We ran r2SCAN with HSE06 band edges on a native Mg interstitial (Mg_i) in magnesium tin oxide MgSn2O5 (Cmcm, no. 63) (growth conditions giving the lowest defect formation energy) (remark: further charges may be stable) and found that its formation energy with Fermi level at valence band top (charge +2) is -5.15 eV, its formation energy with Fermi level at valence band top (charge +1) is -1.74 eV and its formation energy with Fermi level at valence band top (charge 0) is 1.81 eV.
When the silver manganese plutonium oxide AgMnPuO6 (P-31c, no. 163) is calculated with r2SCAN shifted to the HSE06 gap, the theoretical onset above band gap is 0.02 eV, the onset of direct absorption at 10 per μm is 1.58 eV, the direct absorption at 589 nm is 21 per μm and the efficiency of an ideal solar cell 0.5 μm thick by direct absorption is 32.0 %.